DFT results

Task: estimate the r2SCAN+U result for Sc2CrVO6 (R3, rhombohedral) (at 300 kelvin).
Answer: cutoff frequency for 50% of the phonon heat transport 101 cm-1 and cutoff frequency for 90% of the phonon heat transport 254 cm-1

Task: estimate the r²SCAN result for Mg2CdO3 (P-3m1) (at 600 K).
Answer: cutoff frequency for 50% of the phonon heat transport 110 cm-1 and cutoff frequency for 90% of the phonon heat transport 344 cm-1

Task: estimate the r²SCAN result for Na4TlIn3O8 (R-3m, rhombohedral) (at 300 kelvin).
Answer: cutoff frequency for 50% of the phonon heat transport 58 cm-1 and cutoff frequency for 90% of the phonon heat transport 177 cm-1

Task: estimate the r²SCAN result for calcium pyroniobate (C2/m, monoclinic) (at 300 kelvin).
Answer: cutoff frequency for 50% of the phonon heat transport 55 cm-1 and cutoff frequency for 90% of the phonon heat transport 227 cm-1

Task: estimate the r²SCAN result for L12 FePd3 (Pm-3m, cubic) (at 600 kelvin).
Answer: cutoff frequency for 50% of the phonon heat transport 72 cm-1 and cutoff frequency for 90% of the phonon heat transport 156 cm-1

Q: What does r²SCAN give for Ba5Re3O15Cl (P63cm, hexagonal) (at 300 kelvin)?
A: The cutoff frequency for 50% of the phonon heat transport is 31 cm-1 and the cutoff frequency for 90% of the phonon heat transport is 210 cm-1.

Task: estimate the r²SCAN result for Li2CaHfF8 (I-4, tetragonal) (at 600 kelvin).
Answer: cutoff frequency for 50% of the phonon heat transport 50 cm-1 and cutoff frequency for 90% of the phonon heat transport 180 cm-1

Task: estimate the r²SCAN result for MnB4 (Pnnm) (at 300 K).
Answer: cutoff frequency for 50% of the phonon heat transport 163 cm-1 and cutoff frequency for 90% of the phonon heat transport 325 cm-1